Computed values

Q: What does HISS give for Ga$_2$Pt$_3$Sr (space group P6/mmm, #191)?
A: The unit-cell volume (6 atoms) is 109.3 Å³.

Q: What does r2SCAN give for MoCrGaC (space group P-6m2)?
A: The cell volume V is 100.1 Å³ and the number of atoms in the cell is 8.